[DD-RSH-CAM with spin-orbit coupling] HfZnN₂ (#156): computed difference between the lowest direct and fundamental band gaps (E_dir − Eg) in DD-RSH-CAM = 0.27 eV
[DD-RSH-CAM with spin-orbit coupling] LiAl3SnSb2 (Imm2): computed difference between the lowest direct and fundamental band gaps (E_dir − Eg) in DD-RSH-CAM = 0.39 eV